[r2SCAN+rVV10] Th₂HfO₆ (Immm, No. 71): conventional cell volume (18 atoms) = 238.1 Å³
[MEAM (force field)] CaMg7 (P-6m2): conventional cell volume (8 atoms) = 199.1 Å³
[SevenNet-l3i5 (machine-learned potential)] La2Cu2GeSn (P-6m2): cell volume V = 142.0 Å³, number of formula units Z = 1
[PBEsol] MgHgS2 (R3m): unit cell volume (hexagonal axes) = 287.5 Å³, number of formula units Z = 3
[r2SCAN+rVV10] SnSb₆ (R3̄m, No. 166): conventional cell volume (hexagonal axes) = 604.8 Å³, number of formula units Z = 3
[PET-OMat-S (machine-learned potential)] Ti₃Pb (Pm3̄m, No. 221): unit-cell volume = 74.70 Å³, number of atoms in the cell = 4
[r²SCAN] Sr₂TiTaO₆ (P4/mmm, No. 123): unit-cell volume = 125.8 Å³, number of formula units Z = 1
[PBEsol+U] Pb₂NiF₆ (P3̄m1, No. 164): conventional cell volume (9 atoms) = 115.5 Å³, volume per atom = 12.83 Å³
[MACE-MPA-0 (machine-learned potential)] Nb (Im-3m): unit cell volume = 36.50 Å³, number of atoms in the cell = 2
[PBE] MoMn₃Cu₂C (Fd3̄m, No. 227): volume of the unit cell = 1333 Å³, number of formula units Z = 16, volume per atom = 11.90 Å³
[r2SCAN+D3(BJ)] TiTe₂ (Cm, No. 8): unit cell volume (Z = 2) = 165.5 Å³
[PBEsol] CoIn2Ni2 (I4mm): unit-cell volume = 139.8 Å³, number of formula units Z = 2
[MS-B86bl] ordered InP₀.₂₅As₀.₅Sb₀.₂₅ (P4̄m2, No. 115): volume of the unit cell (8 atoms) = 238.6 Å³
[optB88-vdW] zincite (ZnO): cell volume = 48.66 Å³, number of atoms in the cell = 4, volume per atom = 12.16 Å³
[r2SCAN+D3(BJ)] Hf3ZrS8 (P-3m1): unit cell volume = 269.3 Å³, number of formula units Z = 1
[r2SCANh] spinel CdIn₂O₄ (Fd3̄m, No. 227): cell volume (Z = 8) = 771.7 Å³
[PET-MAD-S 1.6+D3(BJ) (machine-learned potential)] ordered Mg₀.₁Cd₀.₃Zn₀.₆S (Pm, No. 6): cell volume (20 atoms) = 424.0 Å³, volume per atom = 21.20 Å³
[PET-OMAD-S (machine-learned potential)] TiSiO₄ (P6̄m2, No. 187): unit cell volume (12 atoms) = 246.2 Å³, volume per atom = 20.51 Å³
[r2SCAN+rVV10] HoInS₂ (R3̄m, No. 166): cell volume (hexagonal axes) = 298.9 Å³, number of atoms in the cell = 12, volume per atom = 24.91 Å³
[PET-MAD-S 1.6 (machine-learned potential)] Pt2CuAl (I4/mmm): cell volume (8 atoms) = 110.6 Å³, volume per atom = 13.83 Å³
[PBEsol] Ca₂CdZnS₄ (Pmm2, No. 25): volume of the unit cell = 206.4 Å³, number of formula units Z = 1, volume per atom = 25.80 Å³
[PBE] ZrCoSi₂ (Pmn2₁, No. 31): unit cell volume (8 atoms) = 114.4 Å³, volume per atom = 14.30 Å³
[r²SCAN] Zn₅MnO₅(OH)₆F (P3m1, No. 156): volume of the unit cell = 247.4 Å³, number of formula units Z = 1
[PET-OMat-S (machine-learned potential)] SrMgO₂ (Pnma, No. 62): conventional cell volume = 218.3 Å³, number of formula units Z = 4, volume per atom = 13.64 Å³